When CsLiO2Cl in Cm is calculated with SOGGA, the volume of the conventional unit cell is 230.3 Å³ and the number of atoms in the cell is 10.